According to r2SCAN+rVV10, C16H11NO2 (P-1) has a mh at 3° to [100] of 1.9 m₀, an effective mass of holes at 6° to the c-axis of 4.4 m₀ and a hole effective mass mh* at 2° from the b* axis of 20 m₀.
At the r2SCAN+rVV10 level, BaCdSbI (R-3m) shows an effective hole mass parallel to the ab plane of 0.54 m₀ and a mh* along c of 44 m₀.
According to r2SCAN+rVV10, K2Bi8Se13 (C2/m) has a mh at 14° to the (100) plane normal of 0.78 m₀, a hole effective mass along the b axis of 1.8 m₀ and an effective mass of holes at 14° to the c-axis of 3.7 m₀.
According to r2SCAN+U, Zn2FeTaO6 (No. 11) has a hole effective mass along the b axis of 3.0 m₀, a mh at 7° to the (100) plane normal of 3.7 m₀ and an effective mass of holes at 7° to the c-axis of 7.0 m₀.
According to r2SCAN+rVV10, Na2BeGeCl6 (No. 146) has an effective hole mass parallel to the ab plane of 12 m₀ and a mh* along c of 4.0 m₀.
At the r2SCAN+rVV10 level, Ba3GdLuS6 (No. 167) shows an effective hole mass parallel to the ab plane of 2.4 m₀ and a mh* along c of 2.0 m₀.
According to DFT-r2SCAN, suolunite (Ca2Si2O5(OH)2·H2O) has a mh* along c of 5.2 m₀, a mh* (∥ a) of 5.5 m₀ and a hole effective mass along the b axis of 9.3 m₀.
According to DFT-r2SCAN, BaZn2P2 (No. 139) has an effective hole mass parallel to the ab plane of 0.94 m₀ and a mh* along c of 0.20 m₀.
At the DFT-r2SCAN level, Sr2ZnRhO6 (P21/c) shows a hole mass 6° off the ab-plane normal of 2.4 m₀, a hole effective mass along the b axis of 3.5 m₀ and a mh at 6° to [100] of 4.0 m₀.
According to DFT-r2SCAN, Pr2WN4 (No. 70) has a hole effective mass along the b axis of 1.4 m₀, a mh* along c of 1.4 m₀ and a mh* (∥ a) of 1.5 m₀.
At the r2SCAN+rVV10 level, C2H5KN3O4PS (No. 2) shows a mh at 26° to the (100) plane normal of 16 m₀ and a mh* at 3° from [101] of 29 m₀.
According to r2SCAN+rVV10, C10H12Br4N2Pb (C2/m) has a mh* along c of 0.22 m₀.